First-principles data

At the r2SCAN+rVV10 level, Sr2Pd3InSb4 (#115) shows a perceptual lightness L* of 70, a CIELAB a* of 1, a colour coordinate b* of -1 and a CIELAB chroma of 2.
According to DFT-HSE06, BaRh2Sn (#194) has a calculated electronic band gap of 0.00 eV.
At the DFT-r2SCAN level, Ca2BiVO6 (#36) shows an electron effective mass for density of states calculations of 21 m_0, a conduction band effective density of states N_c at 300 K of 2.4e+21 cm⁻³, an E_CB2 − E_CB1 of 0.00 eV, a hole effective mass m_p* of 4.4 m_0, a valence-band density-of-states effective mass of 8.2 m_0 and an effective density of states at the valence band edge at 300 K of 5.9e+20 cm⁻³.
According to DFT-r2SCAN, Zr3Tc2Au (#123) has a N(E_F) with SOC of 0.64 per eV per atom.
At the DFT (LDA) level, Co2PtAl4 (#166) shows a calculated electronic band gap of 0.00 eV.
According to DFT-PBE, Na2CdGe2Se6 (#9) has a cell parameter a of 7.786 Å, a cell parameter along the b axis of 13.438 Å, a c-axis lattice parameter of 12.385 Å and a β of 99.04 °.
At the r2SCAN with HSE06 band edges level, HfTa on amorphous Al2O3 (remark: a learned potential made the glass; doubtful) shows a hole injection barrier of 4.69 eV.
According to r2SCAN+rVV10 with HSE06 band edges, V_Te in Ba2OTe (#129) has a PL FWHM (300 K, hole capture, initial charge +1) of 0.38 eV.
At the r2SCAN+U level, ZnMnF6 (#148) shows an electron effective mass for density of states calculations of 4.1 m_0, a conduction band effective density of states N_c at 300 K of 2.1e+20 cm⁻³, an energy of the next same-spin conduction band above the lowest conduction band of 0.41 eV, an energy separation to the opposite-spin conduction band minimum of 0.97 eV, a hole effective mass m_p* of 11 m_0 and a valence-band density-of-states effective mass of 12 m_0.
According to N12, LiNbO3-type zinc metagermanate (+5.4% [1-100]/[11-20] shear strain) has a one-third of the trace of the high-frequency dielectric tensor of 4.444 and a direction-averaged n(0) of 2.108.
At the HSE06, as a correction to r2SCAN level, the Cd2TeSe(110) surface (#122) shows a surface ionisation energy (IE) of the most stable crystal face calculated with HSE06 of 5.95 eV and a depth of the HSE06 conduction band minimum below the vacuum level of 4.55 eV.
According to DFT-r2SCAN, Mn2Co3IrSi2 (#115) has a largest atomic magnetic moment of 3.24 μB, a magnetization of 1.25 T, an absolute spin polarisation at the Fermi level of 100 % and a lowest energy among non-FM spin configurations, referenced to FM of 91 meV per magnetic atom.
According to AMSET without the carriers' screening of phonons (r2SCAN's bands fitted to HSE06's, with spin-orbit coupling), rock-salt calcium telluride (#225) has a polar optical phonon (POP) fraction of intrinsic electron scattering at 600 K of 98 %, a best-to-worst-axis S²σ ratio at 600 K from AMSET, at the electron concentration that maximizes the best-axis S²σ of 1.0, a (S²σ)_max along the best-performing axis (n-type, T = 600 K, AMSET) of 12.0 μW/(cm K²), an electrical conductivity at an electron concentration of 10¹⁹ cm⁻³ and 600 K (AMSET) of 34 S/cm and a μ_n from AMSET at 600 K and 10¹⁹ electrons/cm³ of 21 cm²/Vs.
According to DFT-HSE06, LaPd2Au2Ag (Imm2) has a volume of 19.5 A^3/atom.
According to r2SCAN+rVV10, Gd5Sb3 (P63/mcm) has a mean Bader atomic volume of gadolinium of 22.6 Å^3 and a mean Bader atomic volume of antimony of 37.6 Å^3.
At the HSE06+D3(BJ) level, C18H10Te4 (P-1) (remark: doubtful: the cell isn't fully relaxed) shows a volume of 12.6 A^3/atom.
According to DFT-r2SCAN, BaPtSn2Ge (I4mm) has a V_zz at the Ba nucleus of 3.52 ×10²¹ V/m², a Ba quadrupolar asymmetry parameter η_Q of 0.00, a magnitude of the Ba quadrupole coupling constant of 20.1 MHz, a max. NQR freq. (Ba) of 10.1 MHz, a V_zz at the Sn nucleus of 21.2 ×10²¹ V/m² and a Sn quadrupolar asymmetry parameter η_Q of 0.22.
According to DFT-r2SCAN, Fe4Ni5 (#139) has a volume of 11.2 A^3/atom.
According to r2SCAN+U, Rb3UCl7 (#8) has a U-site μ_spin magnitude (incl. SOC) of 1.77 μB and a net μ_spin (SOC) of 1.89 μB per formula unit.
At the DFT-HSE06 level, Lu substituting for La (7-fold site) in La3BiO7 (Cmcm) (1 in 12) shows an energy of substitution of -0.09 eV.
At the DFT-PBEsol level, BaScAgS2Se (#63) shows a lowest zone-center optical phonon frequency (negative if imaginary) of 38.49 cm⁻¹.
According to DFT-HSE06, Rb3Sm3ZrSe8 (R-3m) (remark: 4f levels left out) has a calculated electronic band gap of 2.17 eV.
According to r2SCAN+SOC, the Cs2HgF6(110) surface (#225) (thickness t = 12.8 Å) (remark: doubtful: the cells may be in different spin or electronic states, so their differences needn't come from the stated change) has a D(E) averaged from about 0.2 eV below to about 0.2 eV above E_F of 1.002 states/eV per atom.
At the DFT-r2SCAN level, dicopper trioxide (#43) shows a density ρ of 5.92 g cm⁻³ and a cohesive energy of the solid of 3.79 eV atom⁻¹.
At the DFT-r2SCAN level, Ca2Ir3ZnGe4 (#115) shows a heat of formation of -0.56 eV atom⁻¹.
According to DFT-HSE06, NbTiMoTe6 (#156) (remark: doubtful: it includes the strain energy of another functional's geometry) has a heat of formation of -0.50 eV atom⁻¹.
At the DFT-r2SCAN level, Na4EuGe2S6 (#5) shows a nearest-neighbour Ge–S distance of 2.22 Å, a nearest-neighbour Na–S distance of 2.86 Å and a nearest-neighbour Eu–S distance of 2.97 Å.
According to DFT-r2SCAN, Sc3Ru2Sn (#123) has an imaginary part of the interband dielectric function at 0.5 eV of 19, an imaginary part of the interband dielectric function at 0.75 eV of 16, an imaginary part of the interband dielectric function at 1 eV of 27, an imaginary part of the interband dielectric function at 1.25 eV of 30, an imaginary part of the interband dielectric function at 1.5 eV of 39 and an imaginary part of the interband dielectric function at 2 eV of 19.
At the HSE06+SOC level, holes in ThRu4P12 (Im-3) shows an absolute Seebeck coefficient S(T = 300 K) at doping level N = 1e+18 cm⁻³ of 308 μV/K, an absolute Seebeck coefficient S(T = 300 K) at doping level N = 1e+19 cm⁻³ of 132 μV/K and an absolute Seebeck coefficient S(T = 300 K) at doping level N = 1e+20 cm⁻³ of 36 μV/K.
At the DFT-r2SCAN level, Cs3Cu8Se6 (#12) shows a N_3d(E_F) of Cu in states/(eV·Cu atom) of 0.30 and a N_4p(E_F) of Se in states/(eV·Se atom) of 0.48.
According to DFT-r2SCAN, Sc7Hf12TiMo4N24H (#1) (nonmagnetic calculation) has a heat of formation of -1.74 eV atom⁻¹.
According to evGW0@r2SCAN, Ga5As2Sb3 (I-4m2) (+2.4% uniaxial strain along [110]) has a calculated direct band gap of 0.823 eV.